Mg2Zn2Ga3 intermetallic (C2/m)
functional: DFT-r2SCAN
ε″ (interband, 3 eV): 10
ε″ (interband, 5 eV): 2.1

La2Pt4In3Sn (P-4m2)
functional: DFT-r2SCAN
ε″ (interband, 3 eV): 8.4
ε″ (interband, 5 eV): 7.6

NbFe4Al (F-43m)
functional: DFT-r2SCAN
ε″ (interband, 0.5 eV): 64
ε″ (interband, 0.75 eV): 60
ε″ (interband, 1 eV): 40
ε″ (interband, 1.25 eV): 40
ε″ (interband, 1.5 eV): 34
ε″ (interband, 2 eV): 22

SrIrZn2 intermetallic (Cmcm)
functional: DFT-r2SCAN
ε″ (interband, 0.5 eV): 42
ε″ (interband, 0.75 eV): 24
ε″ (interband, 1 eV): 20
ε″ (interband, 1.25 eV): 22
ε″ (interband, 1.5 eV): 22
ε″ (interband, 2 eV): 20

Yb2Ru2O7 (Fd-3m)
functional: DFT-r2SCAN
ε″ (interband, 3 eV): 3.8
ε″ (interband, 5 eV): 4.1

Rh3GaAl2 (P4/mmm)
functional: DFT-r2SCAN
ε″ (interband, 0.5 eV): 16
ε″ (interband, 0.75 eV): 20
ε″ (interband, 1 eV): 21
ε″ (interband, 1.25 eV): 19
ε″ (interband, 1.5 eV): 17
ε″ (interband, 2 eV): 14

CaIn intermetallic (I4/mmm)
functional: DFT-r2SCAN
ε″ (interband, 0.5 eV): 35
ε″ (interband, 0.75 eV): 42
ε″ (interband, 1 eV): 61
ε″ (interband, 1.25 eV): 29
ε″ (interband, 1.5 eV): 19
ε″ (interband, 2 eV): 15

MoGa3 (C2/m)
functional: DFT-r2SCAN
ε″ (interband, 3 eV): 28
ε″ (interband, 5 eV): 19

Mg5Au4Zn4 intermetallic (I4/m)
functional: DFT-r2SCAN
ε″ (interband, 3 eV): 6.3
ε″ (interband, 5 eV): 2.3

Ta3W4 intermetallic (I4/mmm)
functional: DFT-r2SCAN
ε″ (interband, 3 eV): 19
ε″ (interband, 5 eV): 18

Sc4PTe3 (Cmmm)
functional: DFT-r2SCAN
ε″ (interband, 3 eV): 5.7
ε″ (interband, 5 eV): 8.5

yttrium rhodium selenide (Y7Rh2Se2) (Imm2)
functional: DFT-r2SCAN
ε″ (interband, 3 eV): 10
ε″ (interband, 5 eV): 7.7